{"compound": "Nb2BN", "space_group": "Cmcm", "method": "DFT-r2SCAN", "r2SCAN square-wire resistivity ρ (w = 8 nm, T = 300 K, any SOC correction included) [uOhm cm]": 31.8, "electron Drude lifetime τD at T = 300 K from r2SCAN, with spin–orbit correction if any [fs]": 8.8, "phonon-limited resistivity at 77 K from the Ziman formula (r2SCAN, including any spin-orbit correction) [uOhm cm]": 3.14, "r2SCAN plasma energy including any spin-orbit correction [eV]": 4.78, "d ln ρe-ph/dT at T = 300 K (r2SCAN, SOC-corrected where applicable) [% per K]": 0.397, "resistivity anisotropy ρ_max/ρ_min (r2SCAN, with any spin-orbit correction)": 2.43}
{"compound": "BaLa2MnSe5", "space_group": "I4/mcm", "system": "at 600 K", "method": "r2SCAN+rVV10", "median mean free path (MFP) of heat-conducting phonons [nm]": 5.5, "median group velocity of heat-carrying phonons [km/s]": 1.9, "median lifetime of heat-carrying phonons [ps]": 3.1}
{"compound": "MoY2Te3O12", "space_group": "Pnma", "method": "r2SCAN+rVV10", "elastic shear modulus [GPa]": 43.4, "E-modulus [GPa]": 107, "negative ratio of transverse to axial strain": 0.23, "mass per unit volume [g/cm³]": 5.64, "K [GPa]": 58.9, "A^U": 0.89}
{"compound": "Hf2PdZn", "space_group": "P4/mmm", "method": "DFT-r2SCAN", "B0 [GPa]": 142}
{"compound": "LaPd2Al", "space_group": "R-3m", "method": "DFT-r2SCAN", "elastic shear modulus [GPa]": 30.1, "E-modulus [GPa]": 81.2, "negative ratio of transverse to axial strain": 0.35, "mass per unit volume [g/cm³]": 7.52, "K [GPa]": 88.7, "A^U": 0.43}
{"compound": "NpAuAg2O6", "space_group": "C2/m", "method": "r2SCAN with spin–orbit coupling", "valence-band spin splitting [meV]": 0.00, "spin-splitting parameter α of the valence band [eV Å]": 0.00, "conduction-band spin splitting [meV]": 0.00, "coefficient α of the linear-in-k spin splitting in the conduction band [eV Å]": 0.00}
{"compound": "CoO2", "space_group": "C2/m", "system": "at 600 K", "method": "r2SCAN+U+rVV10", "median group velocity vg of the heat carriers in the direction of maximum thermal conductivity [km/s]": 4.8, "κ-weighted median phonon lifetime for transport along the most conductive direction [ps]": 6.1}
{"compound": "NbGe", "space_group": "P213", "system": "Ag interstitial (Ag_i)", "method": "DFT-r2SCAN", "binding energy of a single interstitial Ag atom [eV]": -3.13, "relaxation volume Ω_rel of an interstitial silver atom [Å^3]": 21.3, "net spin moment change of the simulation cell after inserting one silver atom [μ_B]": 0.00}
{"compound": "PdAg3F6", "space_group": "Fmmm", "method": "DFT-r2SCAN", "mass per unit volume [g/cm³]": 5.90}
{"compound": "Al4CdAs4Se", "space_group": "R3m", "system": "Al-on-Cd antisite (Al_Cd)", "method": "DFT-HSE06", "(0/+) defect level above the top of the valence band [eV]": 2.19, "donor ionization energy (0/+) [eV]": 0.04}
{"compound": "Nb2TaTi", "space_group": "P4/mmm", "method": "DFT-r2SCAN", "volume per atom [A^3/atom]": 17.9}
{"compound": "Ti6IrNbO16", "space_group": "C2", "method": "r2SCAN+U", "mass per unit volume [g/cm³]": 5.36, "signed distance to the hull of all other phases (positive above) [meV atom⁻¹]": 25}
{"compound": "Mn3Po2Te", "space_group": "Pmmn", "method": "r2SCAN+rVV10", "B0 [GPa]": 19}
{"compound": "CsTcF5", "space_group": "Pmc21", "method": "r2SCAN shifted to the HSE06 gap", "RI (long-wavelength limit)": 1.56, "high-frequency dielectric constant ε∞": 2.42, "refractive index at 589 nm": 1.57, "long-wavelength birefringence": 0.008, "birefringence at 589 nm": 0.006, "Abbe number": 46}
{"compound": "Ba2AlSbSe5", "space_group": "Cmc21", "method": "r2SCAN with spin–orbit coupling", "valence-band spin splitting [meV]": 15, "conduction-band spin splitting [meV]": 16}
{"compound": "amorphous Zr58N34Pd8", "method": "DFT-r2SCAN", "remark": "a learned potential made the glass; some cells are partly ordered", "vibrational specific heat (harmonic, T = 100 K) [J g⁻¹ K⁻¹]": 0.174, "vibrational specific heat (harmonic, T = 150 K) [J g⁻¹ K⁻¹]": 0.237, "vibrational specific heat (harmonic, T = 200 K) [J g⁻¹ K⁻¹]": 0.278, "vibrational specific heat (harmonic, T = 250 K) [J g⁻¹ K⁻¹]": 0.305, "vibrational specific heat (harmonic, T = 300 K) [J g⁻¹ K⁻¹]": 0.323, "vibrational specific heat (harmonic, T = 400 K) [J g⁻¹ K⁻¹]": 0.344}
{"compound": "CsOH", "space_group": "Pnma", "system": "Cs vacancy (V_Cs), Δμ at the growth limit of lowest defect ΔHf", "method": "r2SCAN with HSE06 band edges", "remark": "further charges may be stable", "midgap formation energy [eV]": 0.34}
{"compound": "Sc4Ge2N", "space_group": "I4/mmm", "system": "C dopant on a N site (C_N), 1/5 substitution", "method": "HSE12s", "electronic DOS in a window of about ±0.4 eV centered on the Fermi energy [states/eV per atom]": 0.542}
{"compound": "Sb8Te9", "space_group": "R-3m", "method": "r2SCAN+rVV10", "DOS at EF with SOC [per eV per atom]": 0.03}
{"compound": "IrCa2K3O6", "space_group": "C2/m", "method": "DFT-r2SCAN", "net magnetic moment μ [Bohr magnetons per atom]": 0.00}
{"compound": "Ca2Mg3Rh2", "space_group": "C2/m", "method": "DFT-r2SCAN", "450 nm reflectance [%]": 51, "550 nm reflectance [%]": 55, "633 nm reflectance [%]": 60, "650 nm reflectance [%]": 61}
{"compound": "C5H5NS3", "space_group": "P-1", "method": "DFT (LDA)", "remark": "doubtful: it includes the strain energy of another functional's geometry", "formation energy from the elements [eV/atom]": 0.00}
{"compound": "Sr16Ge16O47S", "space_group": "I4/mmm", "method": "r2SCANh", "calculated bandgap energy [eV]": 1.18}
{"compound": "V2Mg2O7", "space_group": "C2/c", "system": "300 K", "method": "DFT-r2SCAN", "lattice thermal conductivity [W/mK]": 3.4, "κL (isotopically pure) [W/mK]": 3.4, "lattice thermal conductivity including grain-boundary scattering (100 nm grains) [W/mK]": 2.7, "phonon thermal diffusivity Dph [mm²/s]": 1.5, "constant-volume volumetric heat capacity ρc_v [MJ/(m³ K)]": 2.22, "anharmonic linewidth/frequency (heat-capacity-weighted, %)": 2.7}